monoclinic Al3AsSe3 (space group No. 8) / r²SCAN+rVV10 / mean phonon frequency (Al) 309 cm-1 / mean phonon frequency (As) 180 cm-1 / mean phonon frequency (Se) 144 cm-1
trigonal GeNiO6Pt (space group No. 163) / r²SCAN+U / mean phonon frequency (Ni) 202 cm-1 / mean phonon frequency (Pt) 205 cm-1 / mean phonon frequency (Ge) 240 cm-1 / mean phonon frequency (O) 478 cm-1
orthorhombic I2OSr2 (space group No. 72) / r²SCAN+rVV10 / mean phonon frequency (Sr) 119 cm-1 / mean phonon frequency (O) 349 cm-1 / mean phonon frequency (I) 68 cm-1
monoclinic AgBiO6Sr2 (space group No. 14) / r²SCAN / mean phonon frequency (Ag) 200 cm-1 / mean phonon frequency (Sr) 135 cm-1 / mean phonon frequency (Bi) 151 cm-1 / mean phonon frequency (O) 384 cm-1